r2SCAN gives MgRhGe (No. 62) a reflectance (450 nm) of 48 %, a reflectance (550 nm) of 51 %, a reflectance (633 nm) of 56 % and a reflectance (650 nm) of 58 %.

r2SCAN+rVV10 gives Ca₂PI (No. 166) (at 300 K) a cubic forces at classical thermal displacements percent of harmonic of 18, a four phonon percent of heat carrying phonons scattering of 12 and a tunnelling percent of conductivity of 2.